Simulation summary

Q: What does PBEsol with the coupling to phonons give for TiVPbC (P-3m1)?
A: The γ is 7.08 mJ/(mol K²).

Q: What does PBEsol with the coupling to phonons give for YIn7 (Fm-3m)?
A: The γ is 14.48 mJ/(mol K²).

Task: estimate the PBEsol with the coupling to phonons result for Zr9TiIn2 (Pmmm).
Answer: γ 60.74 mJ/(mol K²)